Simulation summary

compound & space group & functional & ρ$_{ph}$(77 K) from Ziman's resistivity formula [μΩ-cm] \\
\hline
LiHg$_{2}$ & I4/mmm, #139 & the Boltzmann equation for a metal (r2SCAN, scaled by Ziman's formula, with PBEsol's spin-orbit correction) & 4.15 \\